{"compound": "BaLa2Ti3O10", "space_group": "Cmcm", "method": "r²SCAN", "Kurtz–Perry effective second-harmonic generation coefficient d_KP [pm/V]": 0.00, "d_max for E(2ω) ∥ E(ω) [pm/V]": 0.00}
{"compound": "AgBi2SbO6", "space_group": "R3", "method": "r²SCAN", "Kurtz–Perry effective second-harmonic generation coefficient d_KP [pm/V]": 6.52, "d_max for E(2ω) ∥ E(ω) [pm/V]": 9.59, "Miller coefficient [pm/V]": 0.071}
{"compound": "anti-Ruddlesden–Popper Ca4Bi2O", "method": "r²SCAN+rVV10", "Kurtz–Perry effective second-harmonic generation coefficient d_KP [pm/V]": 0.00, "d_max for E(2ω) ∥ E(ω) [pm/V]": 0.00}
{"compound": "Ag2GaAlO4", "space_group": "I-4", "method": "r²SCAN", "Kurtz–Perry effective second-harmonic generation coefficient d_KP [pm/V]": 20.9, "d_max for E(2ω) ∥ E(ω) [pm/V]": 28.5, "Miller coefficient [pm/V]": 0.630}
{"compound": "Hg2TeO3", "space_group": "Pma2", "method": "r²SCAN", "Kurtz–Perry effective second-harmonic generation coefficient d_KP [pm/V]": 6.44, "d_max for E(2ω) ∥ E(ω) [pm/V]": 12.9, "Miller coefficient [pm/V]": 0.102}